DFT results

titanium nickel antimonide (TiNi9Sb2) (P4/mmm) | DFT (r2SCAN) | electrons per atom (filled shells, Sb 5p): 3.6 | band centre from the Fermi level (filled shells, Sb 5p): -5.54 eV
La3(BO3)S3 (P-1), holes | r²SCAN + SOC | Seebeck coefficient at 600 K (doping 1e+18 per cm³): 634 μV/K | Seebeck coefficient at 600 K (doping 1e+19 per cm³): 437 μV/K | Seebeck coefficient at 600 K (doping 1e+20 per cm³): 245 μV/K | Seebeck coefficient at 600 K (doping 1e+21 per cm³): 91 μV/K
BaCdSbF (P4/nmm) | r²SCAN+rVV10 | nearest neighbours (Ba–F): 2.67 Å | nearest neighbours (Cd–Sb): 2.93 Å
cobalt(II) hexafluoroantimonate (CoSb2F12) (P-1) | hybrid DFT (HSE06) | sizes of the largest moments within atomic spheres (Co): 2.67 μB
TiRu(100) on top of cubic TaN(100) | r²SCAN+rVV10 | work of separation: 5.05 J/m² | shortest distance across: 1.98 Å | contact potential: 0.86 eV
beta-Ga2O3 (C2/m), Mg on Ga's site next to Zn on Ga's site | DFT (r2SCAN) (remark: the host may rearrange around Mg_Ga–Zn_Ga(+1)) | binding energy (positive if they attract) (Mg_Ga(0) + Zn_Ga(+1) → Mg_Ga–Zn_Ga(+1)): 0.14 eV
Sn3GeO8 (Immm), Sb on Sn's site, site 2a at 0 0 0 | r²SCAN with HSE06 band edges (remark: further charges may be stable) | transition level above valence band (+1/0): 2.85 eV | transition level below conduction band (+1/0): 0.02 eV
CoIrAl2 (P4/mmm) | DFT (r2SCAN) | states at Fermi level with spin-orbit coupling: 0.19 per eV per atom | cohesive energy with spin-orbit coupling: 5.33 eV/atom